At the PBEsol+DMFT level, LaCuS3 (R-3c) shows a Sommerfeld coefficient γ of 4.685 mJ/(mol K²).

At the r²SCAN level, ZrCrPd14 (P4/mmm) shows an energy above the hull (EAH) of 22 meV per atom, a cohesion energy of 4.43 eV/atom, a total density of states (TDOS) at E_F of 1.11 per eV per atom, a bare Sommerfeld coefficient of 41.9 mJ/(mol K²) and a theoretical density of 11.17 g/cc.

At the PBEsol+DMFT level, WVTe4 (Cm) shows a Sommerfeld coefficient γ of 7.350 mJ/(mol K²).

At the r²SCAN level, Y2Pd3GaAl4 (P-4m2) shows an energy above the hull (EAH) of 72 meV per atom, a cohesion energy of 4.60 eV/atom, a total density of states (TDOS) at E_F of 0.55 per eV per atom, a bare Sommerfeld coefficient of 13.0 mJ/(mol K²) and a theoretical density of 6.06 g/cc.

According to r²SCAN, Mg6Ga5Al (Immm) has an energy above the hull (EAH) of 50 meV per atom, a cohesion energy of 2.44 eV/atom, a total density of states (TDOS) at E_F of 0.31 per eV per atom, a bare Sommerfeld coefficient of 8.9 mJ/(mol K²) and a theoretical density of 3.91 g/cc.

At the PBEsol+DMFT level, AlNb4 (I4/m) (at the lattice parameters of AlW4) shows a Sommerfeld coefficient γ of 12.250 mJ/(mol K²).

At the first-order quasi-harmonic phonons in HSE06 (with r2SCAN's k-mesh correction) level, NiSi2 (Fm-3m) shows an orientationally averaged CLTE at T = 300 K calculated with HSE06 of 10.0 10⁻⁶/K, a mean linear thermal expansion coefficient from 300 to 1000 K calculated with HSE06 of 11.2 10⁻⁶/K, a thermodynamic Grüneisen parameter at 300 K calculated with the HSE06 hybrid functional of 1.73, a rate of pressure rise with temperature at constant volume (HSE06, 300 K) of 4.73 MPa/K, a K_R (300 K, HSE06) of 154.8 GPa and a C_p(300 K) from HSE06 of 65.7 J/(mol K). When it is measured, the linear thermal expansion coefficient is 12.06 10⁻⁶/K.

At the PBEsol+DMFT level, YRu3Ni2 (P6/mmm) shows a Sommerfeld coefficient γ of 17.076 mJ/(mol K²).

According to PBEsol+DMFT, rutile VO2 (P42/mnm) (on the lattice of CrO2) has a Sommerfeld coefficient γ of 23.982 mJ/(mol K²).

At the PBEsol+DMFT level, the (0001) surface of NbCo3 (R-3m) (8.2 Å film) shows a Sommerfeld coefficient γ of 28.836 mJ/(mol K²).

According to r²SCAN, Ba2SiN2 (Cmce) has a 50 K vibrational entropy of 21.5 J/(mol K), a 100 K vibrational entropy of 58.5 J/(mol K), a 200 K vibrational entropy of 115.5 J/(mol K), a 298 K vibrational entropy of 155.5 J/(mol K), a 600 K vibrational entropy of 234.5 J/(mol K) and a 1000 K vibrational entropy of 296.0 J/(mol K).

At the r2SCAN+rVV10 level, InSbS (C2/m) shows a constant-volume heat capacity at 50 K of 29.1 J/(mol K), a constant-volume heat capacity at 100 K of 50.1 J/(mol K), a constant-volume heat capacity at 200 K of 66.3 J/(mol K), a constant-volume heat capacity at 298 K of 70.8 J/(mol K), a constant-volume heat capacity at 600 K of 73.8 J/(mol K) and a constant-volume heat capacity at 1000 K of 74.4 J/(mol K).